Compound, Symmetry, Method, Onset energy of fast electron-initiated impact ionization (G0W0) [eV], Calculated G0W0 band gap used for the impact ionization rates [eV], Onset energy of fast impact ionization for holes (G0W0) [eV], G0W0 quasiparticle lifetime of electrons 15 eV above the conduction band minimum [fs]
CsNaS, P4/nmm, G0W0 from r²SCAN, 7.86, 4.55, 8.3, 1.01